[r2SCAN] orthorhombic CaPbFe2O5 (space group Amm2): conventional cell volume (18 atoms) = 221.9 Å³
[MACE-MPA-0 (machine-learned potential)] monoclinic Ba2LaNbO6 (space group C2/m): cell volume V = 333.5 Å³, number of formula units Z = 2, volume per atom = 16.67 Å³
[PBEsol] tetragonal Ti2NbN3 (space group I4/mmm): cell volume V (Z = 2) = 116.9 Å³, volume per atom = 9.739 Å³
[PBE+D3(BJ)] trigonal In3GaSe3S (space group P3m1): unit-cell volume = 218.0 Å³, number of atoms in the cell = 8, volume per atom = 27.25 Å³